Calculated properties

triclinic As2Te3O11 (P-1), p-type transport | r²SCAN+SOC | Seebeck coefficient at 600 K and a carrier concentration of 1e+18 cm⁻³ 731 μV K⁻¹ | Seebeck coefficient at 600 K and a carrier concentration of 1e+19 cm⁻³ 533 μV K⁻¹ | Seebeck coefficient at 600 K and a carrier concentration of 1e+20 cm⁻³ 336 μV K⁻¹ | Seebeck coefficient at 600 K and a carrier concentration of 1e+21 cm⁻³ 151 μV K⁻¹
glassy O0.6Al0.4, substitutional Os impurity at the Al site | HSE06 (remark: this method missed its lab check; a learned potential made the glass) | standard deviation over sites of the vertical charge transition level above the VBM, charge +3 to +2 0.44 eV | standard deviation over sites of the vertical charge transition level above the VBM, charge +2 to +1 0.31 eV | standard deviation over sites of the vertical charge transition level above the VBM, charge +1 to +2 0.34 eV | standard deviation over sites of the vertical charge transition level above the VBM, charge +1 to 0 0.19 eV | standard deviation over sites of the vertical charge transition level above the VBM, charge 0 to +1 0.42 eV | standard deviation over sites of the vertical charge transition level above the VBM, charge -1 to 0 0.55 eV